DFT results

We ran PBEsol on HfSnO4 in C2/c (-0.75% biaxial strain in the (100) plane) and found that its lowest optical phonon at the zone centre (negative if imaginary) is 117.0 cm⁻¹, its mean electronic relative permittivity is 5.019 and its long-wavelength refractive index (mean over directions) is 2.240.
When NbGe (niobium germanide) in P212121 is calculated with r2SCAN, the unscreened plasma energy of free electrons is 2.01 eV, the lowest plasmon is 19.57 eV, the sunlight absorbed by an opaque piece is 45 %, the daylight through a 10 nm film is 23 %, the width of hyperbolic range is 0.00 eV and the mean interband ε2 from 800 to 2500 nm is 40.
We ran r2SCAN on HfCoGe (hafnium cobalt germanide) in Pnma (+2.4% biaxial strain parallel to (001)) (remark: doubtful) and found that its energy relative to the unstrained cell is 13.56 meV/atom.
When AsCaCo2Ge in I4mm is calculated with r2SCAN, the elastic constant (C11) is 192 GPa, the elastic constant (C12) is 34.0 GPa, the elastic constant (C13) is 58.9 GPa, the elastic constant (C33) is 136 GPa, the elastic constant (C44) is 65.0 GPa and the elastic constant (C66) is 64.7 GPa.
We ran r2SCAN on Lu2Al47B98 (lutetium aluminum boride) in P6/m and found that its volume is 8.6 Å³/atom.
We ran PBEsol, with HSE06's band energies on orthorhombic barium disilicide in Pnma and found that its acoustic phonons' share of the electrons' resistance, to the nearest 5% is 5 %, its momentum relaxation time of electrons is 18 fs, its electron mobility from full matrix elements, along the best axis is 67 cm²/(V s), its size of the Seebeck coefficient with 10¹⁸ electrons per cm³, by that model is 450 μV/K, its electrons' density-of-states mass on HSE06's bands is 1.03 mₑ and its weighted electron mobility, the mobility times the density-of-states mass to the power 3/2 is 53 cm²/(V s).
We ran PBEsol on sodalite-type Al6O12Sr4Te and found that its lowest optical phonon at the zone centre (negative if imaginary) is 51.93 cm⁻¹.
When 2H-silicon carbide in P63mc (+1.6% biaxial strain parallel to (11-20)) is calculated with HSE06+BSE, the refractive index at 589 nm with excitons is 2.732. As measured, unstrained SiC (2H, P63mc) has a refractive index of 2.6686 (at 500 nm).
We ran DD-RSH-CAM on a vacant O site in M-LiO8Ta3 (Wyck. 8f, x/a = 0.15, y/b = 0.05, z/c = 0.06) (remark: further charges may be stable) and found that its emission width at 300 K (hole capture at charge +1) is 0.80 eV.
When bridgmanite (magnesium metasilicate) in Pnma is calculated with r²SCAN+D3(BJ)-ATM, the static permittivity is 15.9. As measured, MgSiO3 (phase not stated) has a static permittivity of 6 (ceramic, at 1 MHz).
When Br3IRb2 in P42/nmc is calculated with r²SCAN+rVV10, the energy above hull is 90 meV/atom, the cohesive energy is 2.56 eV/atom, the density is 3.57 g/cm³ and the formation energy with spin-orbit coupling is -1.296 eV/atom.
When intermetallic CaPd2Al3 in Cmcm is calculated with r2SCAN, the field gradient Vzz (Ca) is -1.96 ×10²¹ V/m², the field gradient's asymmetry (Ca) is 0.09, the quadrupole coupling size (Ca) is 1.94 MHz, the highest NQR line (Ca) is 0.414 MHz, the field gradient Vzz (Pd) is -6.55 ×10²¹ V/m² and the field gradient's asymmetry (Pd) is 0.24.
We ran r²SCAN+rVV10 on the (110) face of calcium carbide (CaC2) in I4/mmm and found that its surface semilocal ionisation energy is 5.18 eV and its surface semilocal electron affinity is 3.62 eV.
When Ti2VAuN (titanium vanadium gold nitride) in P4/mmm is calculated with r2SCAN, the sizes of spin moments (with spin-orbit coupling, V) is 1.38 μB.
When γ-titanium aluminide in P4/mmm is calculated with PBEsol, the volume is 15.8 Å³/atom.
We ran r2SCAN on intermetallic Rh2Ir in I4/mmm and found that its field gradient Vzz (Rh) is -0.38 ×10²¹ V/m² and its field gradient's asymmetry (Rh) is 0.00.
We ran PET-OMat-S (machine-learned potential) on Ga2NP in R3m (remark: without LO-TO splitting) and found that its top optical phonon is 595 cm-1.
When AgO8P2Sr2 in C2/m is calculated with r2SCAN, the electrons per atom (filled shells, Ag 4d) is 9.4, the band centre from the valence band top (filled shells, Ag 4d) is -3.31 eV, the electrons per atom (filled shells, P 3p) is 1.0, the band centre from the valence band top (filled shells, P 3p) is -5.48 eV, the electrons per atom (filled shells, O 2p) is 5.1 and the band centre from the valence band top (filled shells, O 2p) is -3.31 eV.
When Ba4GeTe2 in I-42d is calculated with HSE06, the calculated least direct gap is 1.02 eV and the calculated band gap with spin-orbit coupling is 0.96 eV.
We ran r2SCAN on MgBe2As2 (magnesium beryllium arsenide) in P-3m1 and found that its shear modulus is 53 GPa and its Young's modulus is 130 GPa.
When Pt3Zn2 in P4/mmm is calculated with r2SCAN, the interband ε2 (3 eV) is 11 and the interband ε2 (5 eV) is 6.2.
We ran r2SCAN on the (001) surface of SrCa2In2Ge in Cmcm (ending in In over Ca) and found that its surface energy is 0.81 J/m2.
We ran r2SCAN on intermetallic Ni6ZnSn in P-6m2 and found that its calculated band gap is 0.00 eV.
When La3O7P in C2/m is calculated with r2SCAN, the electron density of states mass is 0.97 m_e, the effective density of conduction states at 300 K is 2.4e+19 per cm³, the distance to the next conduction band is 0.36 eV, the hole mass is 6.5 m_e, the hole density of states mass is 7.4 m_e and the effective density of valence states at 300 K is 5.1e+20 per cm³.